{"formula": "Au2PdIn", "sg": "I-4m2", "xc": "PBEsol+DMFT", "Sommerfeld coefficient γ [mJ/(mol K²)]": 3.432}
{"formula": "LaIrSbO", "sg": "#129", "xc": "DFT-r2SCAN", "hull distance [meV/atom]": 18, "cohesive energy [eV per atom]": 6.03, "N(E_F) [per eV per atom]": 0.31, "bare linear specific-heat coefficient γ_b [mJ/(mol K²)]": 2.88, "theoretical density [g/cm3]": 9.68, "formation energy per atom including spin-orbit coupling [eV per atom]": -1.906}
{"formula": "MnZnSi", "sg": "I4/mmm", "xc": "PBEsol+DMFT", "Sommerfeld coefficient γ [mJ/(mol K²)]": 10.023}
{"formula": "NbVAu₂", "sg": "#123", "case": "-1.5% biaxial strain in the (110) plane", "xc": "PBEsol+DMFT", "Sommerfeld coefficient γ [mJ/(mol K²)]": 18.404}
{"formula": "Sr₆FeIr₂O₁₂", "sg": "#12", "xc": "r2SCAN+U", "hull distance [meV/atom]": 0.0, "N(E_F) [per eV per atom]": 0.07, "bare linear specific-heat coefficient γ_b [mJ/(mol K²)]": 3.6, "theoretical density [g/cm3]": 6.64, "formation energy per atom including spin-orbit coupling [eV per atom]": -2.408}
{"formula": "V₄MoRh₅", "sg": "#123", "xc": "DFT-r2SCAN", "hull distance [meV/atom]": 30, "cohesive energy [eV per atom]": 5.52, "N(E_F) [per eV per atom]": 0.82, "bare linear specific-heat coefficient γ_b [mJ/(mol K²)]": 19.4, "theoretical density [g/cm3]": 9.85}
{"formula": "Fr₃Ru₂O₈", "sg": "#166", "xc": "DFT-r2SCAN", "hull distance [meV/atom]": 0.0, "N(E_F) [per eV per atom]": 0.74, "bare linear specific-heat coefficient γ_b [mJ/(mol K²)]": 22.6, "theoretical density [g/cm3]": 5.73, "formation energy per atom including spin-orbit coupling [eV per atom]": -1.363}
{"formula": "CuCrTiS4", "sg": "Ima2", "xc": "DFT-r2SCAN", "hull distance [meV/atom]": 0.0, "cohesive energy [eV per atom]": 4.56, "N(E_F) [per eV per atom]": 0.03, "bare linear specific-heat coefficient γ_b [mJ/(mol K²)]": 0.49, "theoretical density [g/cm3]": 3.96, "lab value": "CuCrTiS4 (spinel, Fd-3m): density = 3.93 g/cm³ (X-ray density)"}
{"formula": "TiNbAlC", "sg": "#187", "xc": "DFT-r2SCAN", "hull distance [meV/atom]": 0.0, "cohesive energy [eV per atom]": 6.30, "N(E_F) [per eV per atom]": 0.32, "bare linear specific-heat coefficient γ_b [mJ/(mol K²)]": 3.04, "theoretical density [g/cm3]": 5.27}
{"formula": "CuSn with 1 of 10 Cu atoms replaced by Fe", "xc": "DFT-r2SCAN", "volumetric change from elements to compound [%]": -4.73, "formation enthalpy ΔH_f [eV/atom]": -0.0261, "energy above the convex hull of competing phases [eV/atom]": 0.021}
{"formula": "GeS₃", "sg": "#5", "xc": "PET-MAD, harmonic, on a structure that the potential relaxed and DFT didn't", "ω_upper/ω_lower of the lowest phonon gap (MLIP, 1 if none)": 1.1, "MLIP zero-point energy E_ZPE [meV/atom]": 42.4, "vibrational contribution to the entropy at T = 298 K (ML potential) [J/(mol K)]": 122.0}
{"formula": "GaSiP", "sg": "#160", "xc": "DFT-PBEsol", "lowest zone-center optical phonon frequency (negative if imaginary) [cm-1]": 70.37, "average linear thermal expansion coefficient at 300 K [ppm/°C]": 4.460, "in-plane (⊥ c) coefficient of linear thermal expansion at 300 K [ppm/°C]": 4.441, "linear expansion coefficient α_∥c at 300 K [ppm/°C]": 4.500, "heat-capacity-weighted average of the mode Grüneisen parameters at 300 K": 0.658, "isobaric heat capacity at 300 K [J/(mol K)]": 63.78}
{"formula": "K₂TiO₃", "sg": "#63", "xc": "DFT-r2SCAN", "C_V,m at 50 K [J/(mol K)]": 30.0, "C_V,m at 100 K [J/(mol K)]": 66.0, "C_V,m at 200 K [J/(mol K)]": 103.2, "C_V,m at 298 K [J/(mol K)]": 121.8, "C_V,m at 600 K [J/(mol K)]": 141.0, "C_V,m at 1000 K [J/(mol K)]": 146.4}
{"formula": "Nb₂RuMo", "sg": "#47", "xc": "PET-OMAD-S (machine-learned potential)", "lowest zone-center optical phonon frequency (negative if imaginary) [cm-1]": 108.5, "average linear thermal expansion coefficient at 300 K [ppm/°C]": 6.850, "heat-capacity-weighted average of the mode Grüneisen parameters at 300 K": 1.816, "isobaric heat capacity at 300 K [J/(mol K)]": 95.36, "absolute entropy at 298.15 K [J/(mol K)]": 128.60}
{"formula": "HfSiSe", "sg": "#129", "xc": "PET-OMAD-S (machine-learned potential)", "lowest zone-center optical phonon frequency (negative if imaginary) [cm-1]": 91.24, "average linear thermal expansion coefficient at 300 K [ppm/°C]": 9.578, "heat-capacity-weighted average of the mode Grüneisen parameters at 300 K": 1.506, "isobaric heat capacity at 300 K [J/(mol K)]": 69.57, "absolute entropy at 298.15 K [J/(mol K)]": 89.22}
{"formula": "Fe₃ZnC", "sg": "#166", "xc": "DFT-r2SCAN", "hull distance [meV/atom]": 97, "cohesive energy [eV per atom]": 4.53, "N(E_F) [per eV per atom]": 0.34, "bare linear specific-heat coefficient γ_b [mJ/(mol K²)]": 3.95, "theoretical density [g/cm3]": 7.18}